{"compound": "monoclinic TlReO₄", "method": "r2SCAN meta-GGA", "unit cell volume [Å³]": 1300, "number of atoms in the cell": 72}
{"compound": "monoclinic CaMnCO₅", "space_group": "No. 8", "method": "PBE+U", "unit cell volume [Å³]": 436.2, "number of formula units Z": 4}
{"compound": "Lu2S3", "space_group": "Fddd", "method": "r2SCAN meta-GGA", "unit cell volume (Z = 16) [Å³]": 1923}
{"compound": "tetragonal Ti₃AuIn₂", "space_group": "No. 123", "method": "DFT-LDA", "unit cell volume (6 atoms) [Å³]": 103.7}